rhodonite (MnSiO3) (P-1), (1-11) surface, ending in O (out of MnO2) over Mn (out of MnSiO2), O (out of MnO), Mn (out of MnO), SiO2 (out of MnSiO2), O, MnO (out of MnO2) and MnSiO / r2SCAN+U / surface energy 0.83 J/m2
Pb2O3 (100) surface (#14) / r2SCAN / surface energy 0.41 J/m2